{"formula": "LaMgZn2Ga2", "sg": "P-3m1", "xc": "DFT-r2SCAN", "number of 5d electrons per lanthanum atom in filled states": 2.5, "barycentre of the filled part of the La 5d band referenced to the Fermi energy [eV]": -2.03, "number of 4f electrons per lanthanum atom in filled states": 0.1, "barycentre of the filled part of the La 4f band referenced to the Fermi energy [eV]": -1.38, "number of 3d electrons per zinc atom in filled states": 9.9, "barycentre of the filled part of the Zn 3d band referenced to the Fermi energy [eV]": -7.57}